Simulation summary

When TiFe3Tl2 (space group P4/mmm, #123) is calculated with PBEsol+SOC (remark: doubtful), the density of states within about 0.2 eV of the Fermi energy is 0.858 states/eV per atom, the maximum local spin moment is 2.553 Bohr magnetons and the highest atom-resolved orbital moment mL in absolute value is 0.133 Bohr magnetons.

When ScNb3S6 (space group P6_322, #182) is calculated with r²SCAN, the V/N is 18.9 Å³/atom.

When a magnesium atom occupying a copper lattice site in CuAlTeS (space group Cc, #9) is calculated with r²SCAN with HSE06 band edges (remark: further charges may be stable), the charge-state transition level (+/−) referenced to the VBM is 2.11 eV and the charge-state transition level (+/−) under the CBM is 0.38 eV.

When the 119Sn Mössbauer spectrum of SmPtSn (space group Pnma) is calculated with r²SCAN, the δIS (Sn, rel. to CaSnO3 or SnO2) is 1.64 mm/s, the QS(Sn) is -0.77 mm/s, the tin electric field gradient (Vzz) is 9.23 ×10²¹ V/m² and the ηQ(Sn) is 0.09.

We ran HSE on NdHo3S6 (space group P2_1/m, #11) and found that its electronic contribution to the dielectric constant is 6.05, its index of refraction (n) is 2.46, its optical anisotropy Δn is 0.040, its reflectivity below the band gap is 0.178 and its electronic part of the polarisability (αel) is 35.0 Å³ per formula unit.

We ran r²SCAN + spin-orbit coupling on wurtzite-stannite Cu2HgSiSe4 (remark: The undoped crystal's own electrons and holes change the coefficient by 10 μV/K or more up to 10¹⁹ per cm³ at 600 K and up to 10²⁰ at 900 K, and the second set's often at heavier doping and lower temperature too. Those values, of which some even have their sign reversed, hang on the gap, and on giving electrons and holes the same relaxation time. r2SCAN usually makes a gap too narrow. HSE06 gives these bands a gap of 1.01 eV) and found that its intrinsic carrier concentration ni at T = 300 K is 1.5e+16 per cm³, its intrinsic carrier concentration ni at T = 600 K is 8.7e+17 per cm³ and its intrinsic carrier concentration ni at T = 900 K is 4.9e+18 per cm³.

When FeRhPt14 (space group Amm2, #38) is calculated with r²SCAN, the Drude plasma energy ħΩ_p is 4.95 eV, the √⟨v_F²⟩ is 3.43 ×10⁵ m/s, the λ × ρ0 is 7.95 ×10⁻¹⁶ Ω m², the smallest intraband plasma frequency is 3.83 eV, the Drude plasma energy (maximum over directions) is 5.49 eV and the ρλ along the most favorable axis is 6.83 ×10⁻¹⁶ Ω m².

We ran r²SCAN on Na2Bi4O7 (10-1) (space group C2/c, #15) and found that its surface energy is 0.30 J/m².